{"compound": "BaBe2CdH8 (barium beryllium cadmium hydride)", "space_group": "P-3m1", "method": "r²SCAN", "average electron effective mass [m₀]": 0.87}
{"compound": "Zn2HfSnO6 (zinc hafnium tin oxide)", "space_group": "R3", "system": "superlattice period 2 + 2", "method": "mBJ", "average electron effective mass [m₀]": 0.43}
{"compound": "Cr-Ga compound CrGa3", "space_group": "P42/mnm", "method": "r²SCAN", "average electron effective mass [m₀]": 0.54}
{"compound": "MgSnO2", "space_group": "Pmmn", "method": "revTPSS", "average electron effective mass [m₀]": 0.49}
{"compound": "MgMnO3", "space_group": "Pnma", "method": "r2SCAN+U", "average electron effective mass [m₀]": 1.00}
{"compound": "FrVCl3 (francium vanadium chloride)", "space_group": "P63/mmc", "method": "r2SCAN+U+rVV10", "average electron effective mass [m₀]": 5.00}
{"compound": "C10F8", "space_group": "P21/c", "method": "rVV10", "average electron effective mass [m₀]": 6.62}
{"compound": "Rb2LaScS4 (rubidium lanthanum scandium sulfide)", "space_group": "P2/m", "method": "r2SCAN+D3(BJ)-ATM", "remark": "doubtful", "average electron effective mass [m₀]": 0.71}
{"compound": "PbGe4SSe4", "space_group": "R3m", "method": "HSE", "average electron effective mass [m₀]": 0.24}
{"compound": "MgSnF4 (magnesium tin fluoride)", "space_group": "C2", "method": "r2SCAN+rVV10", "average electron effective mass [m₀]": 1.30}
{"compound": "AlTa2O6", "space_group": "P42/mnm", "method": "r²SCAN", "average electron effective mass [m₀]": 3.40}
{"compound": "SrMgCu2H6 (strontium magnesium copper hydride)", "space_group": "C2/c", "method": "r²SCAN", "average electron effective mass [m₀]": 0.34}